Computed values

When a-Ge0.54Ti0.46O2 is calculated with r²SCAN (remark: a learned potential made the glass), the static relative permittivity εr is 11.823.
When a-Al0.71Mg0.29O1.355 is calculated with r²SCAN (remark: a learned potential made the glass), the static relative permittivity εr is 8.802.
We ran r²SCAN on a-Si0.91Zr0.09O2 (remark: a learned potential made the glass) and found that its static relative permittivity εr is 4.42.
We ran r²SCAN on a-Ti0.6Ta0.4O2.2 (remark: a learned potential made the glass) and found that its static relative permittivity εr is 23.527.
We ran r²SCAN on amorphous Si74Al26 oxide (remark: a learned potential made the glass) and found that its static relative permittivity εr is 4.471.
We ran r²SCAN on amorphous Hf65Al28Zr7 oxide (remark: a learned potential made the glass) and found that its static relative permittivity εr is 17.546.
We ran r²SCAN on amorphous Si51B29Ba20 oxynitride with 21% N (remark: a learned potential made the glass) and found that its static relative permittivity εr is 7.342.
We ran r²SCAN on a-Ge0.21Te0.46Se0.08S0.25 (remark: a learned potential made the glass) and found that its static relative permittivity εr is 21.756.
We ran r²SCAN on a-La0.54Zr0.46O1.73 (remark: a learned potential made the glass) and found that its static relative permittivity εr is 26.094.
We ran r²SCAN on a-Zr0.61Ti0.39O2 (remark: a learned potential made the glass) and found that its static relative permittivity εr is 25.044.
We ran r²SCAN on amorphous Hf65Ta23La12 oxide (remark: a learned potential made the glass) and found that its static relative permittivity εr is 19.175.
When a-HfMgAlOxNy (Hf:Mg:Al = 54:31:15, O:N = 65:35) is calculated with r²SCAN (remark: a learned potential made the glass), the static relative permittivity εr is 17.785.